We ran r2SCAN meta-GGA on Fe2 O1 Te3 Zn2 (P-4m2) and found that its magnitude of ms(Fe) with SOC is 3.18 μB.
When Fe1 Ga2 Ir4 Mg1 (P4/mmm) is calculated with r2SCAN meta-GGA, the magnitude of ms(Fe) with SOC is 3.39 μB, the magnitude of ms(Ir) with SOC is 0.25 μB and the spin contribution to the total magnetic moment with SOC is 4.33 μB per formula unit.
We ran r2SCAN+U+rVV10 on Br1 Co1 I3 K2 (P2_1/m) and found that its magnitude of ms(Co) with SOC is 2.55 μB.
When Ba3 Ca1 O9 U2 (P-3m1) is calculated with r2SCAN+U, the magnitude of ms(U) with SOC is 0.82 μB.
We ran r2SCAN meta-GGA on La2 Na1 O6 Pt1 (P2_1/c) and found that its magnitude of ms(Pt) with SOC is 0.22 μB and its spin contribution to the total magnetic moment with SOC is 0.66 μB per formula unit.
When Br5 Li1 Np1 Rb1 (C2/c) is calculated with r2SCAN+U, the magnitude of ms(Np) with SOC is 3.65 μB.
We ran r2SCAN+rVV10 on Cl6 Fr1 Ir1 (R-3m) and found that its magnitude of ms(Ir) with SOC is 0.76 μB and its spin contribution to the total magnetic moment with SOC is 1.67 μB per formula unit.
We ran r2SCAN meta-GGA on Ba2 La1 O6 Th1 (P2_1/c) and found that its magnitude of ms(O) with SOC is 0.12 μB and its spin contribution to the total magnetic moment with SOC is 0.80 μB per formula unit.